Simulation summary

compound	symmetry	method	result
Mg4Pt3AuGa2	C2	DFT-PBEsol	unit-cell volume (20 atoms) 351.9 Å³
TmLa2O4I	P4/mmm	HSEsol	unit-cell volume 152.1 Å³; number of atoms in the cell 8
ZrSeS	P21/m	r²SCAN+rVV10	unit-cell volume 146.4 Å³; number of atoms in the cell 6
WCoNi2	F-43m	SevenNet-l3i5 (machine-learned potential)	unit-cell volume (Z = 4) 192.6 Å³
Al4SbAs3	P-43m	DFT-PBE	unit-cell volume 201.1 Å³; number of formula units Z 1
KAg2LaTe4	Cc	r²SCAN+rVV10	unit-cell volume (Z = 4) 944.0 Å³
BiSbIn2O6	R3	DFT-PBEsol	unit-cell volume (hexagonal axes, Z = 3) 433.0 Å³
SrMgAgAl2	Imm2	DFT-r2SCAN	unit-cell volume (Z = 2) 233.7 Å³
Na2Cu2SeTe	P4mm	PET-OMat-S (machine-learned potential)	unit-cell volume 126.4 Å³; number of formula units Z 1; volume per atom 21.06 Å³
Hg2AtBr3	Cm	rVV10	unit-cell volume 824.0 Å³; number of atoms in the cell 24; volume per atom 34.33 Å³
CoPtGeSi	P21	DFT-PBE	unit-cell volume (8 atoms) 111.0 Å³
TiTeF8	I-4	r²SCAN+rVV10	unit-cell volume 1298 Å³; number of atoms in the cell 80
PtSi2	Fm-3m	optB88-vdW	unit-cell volume (Z = 4) 199.2 Å³
KPdAu3C6N6	P312	BEEF-vdW	unit-cell volume 345.7 Å³; number of atoms in the cell 17
Y3Co2In4	P-6	DFT-r2SCAN	unit-cell volume 192.9 Å³; number of atoms in the cell 9
SrCo2Ge2	I4/mmm	HSEsol	unit-cell volume 166.5 Å³; number of atoms in the cell 10